DFT results

cubic Al1 Ir1 Mg1 Ti1 in F-43m, #216, (100) slab, top layer half a plane of TiAl, then MgIr by r²SCAN → tensile surface stress averaged over directions 3.4 N/m
tetragonal C2 Ca1 in I4/mmm, #139, (001) slab, top layer C, then Ca by r²SCAN → tensile surface stress averaged over directions 0.3 N/m